W3NbCN3 (P-6m2) by BEEF-vdW -> cell volume V 84.46 Å³, number of formula units Z 1, volume per atom 10.56 Å³
titanium aluminum platinum phosphide (TiAlPt10P2) (I4/mmm) by PET-MAD-S 1.6 (machine-learned potential) -> volume of the conventional unit cell (Z = 2) 422.9 Å³
tantalum carbide (Ta3C) (P21/m) by r²SCAN -> unit cell volume (Z = 4) 241.0 Å³, volume per atom 15.06 Å³
intermetallic MgHfCu4Zn2 (P4/mmm) by GAM -> cell volume V (Z = 1) 120.6 Å³, volume per atom 15.08 Å³